{"formula": "Hf5Co6Al", "sg": "Immm", "xc": "r²SCAN", "ρλ figure of merit along the worst transport axis [×10⁻¹⁶ Ω m²]": 30.2, "transport spin polarization P_t [%]": 97}
{"formula": "Cu2ZrTe2Se", "sg": "C2/m", "case": "holes", "xc": "HSE06 with spin–orbit coupling", "600 K Seebeck coefficient when doped to 1e+18 carriers per cubic centimeter [μV K⁻¹]": 473, "600 K Seebeck coefficient when doped to 1e+19 carriers per cubic centimeter [μV K⁻¹]": 296, "600 K Seebeck coefficient when doped to 1e+20 carriers per cubic centimeter [μV K⁻¹]": 130, "600 K Seebeck coefficient when doped to 1e+21 carriers per cubic centimeter [μV K⁻¹]": 52}
{"formula": "PdCr(NH3)4O4", "sg": "I41/amd", "xc": "HSE", "calculated energy band gap [eV]": 4.04}
{"formula": "Li5ReN4", "sg": "Pmmn", "case": "at 600 kelvin", "xc": "r²SCAN", "cutoff frequency for 50% of the phonon heat transport [1/cm]": 66, "cutoff frequency for 90% of the phonon heat transport [1/cm]": 139}
{"formula": "Ba2TiSi2O8", "sg": "P4bm", "case": "K on Ba's site", "xc": "r²SCAN with HSE06 band edges", "remark": "further charges may be stable", "full width at half maximum of the emission band at 300 K for electron capture at charge 0 [eV]": 0.85}
{"formula": "manganese(III) metaphosphate (MnP3O9)", "sg": "Pccn", "xc": "r²SCAN+U", "principal component of the electric field gradient at the manganese site [×10²¹ V/m²]": -6.23, "asymmetry parameter η of the Mn EFG tensor": 0.15, "Mn quadrupolar coupling magnitude [MHz]": 49.7, "highest Mn NQR frequency [MHz]": 14.9}
{"formula": "NaCaBe2(BO3)2F", "sg": "Cc", "xc": "r²SCAN", "convex hull distance ΔE_hull [meV atom⁻¹]": 13, "E_coh [eV atom⁻¹]": 6.10, "ρ [g/cc]": 2.76}
{"formula": "trigonal Pr2O3(0001)/cubic ZnSe(111)A interface", "xc": "r²SCAN+rVV10", "work of separation W_sep [J/m²]": 1.33, "minimum atom–atom distance between film and substrate [Å]": 2.01, "interfacial dipole [eV]": -0.90}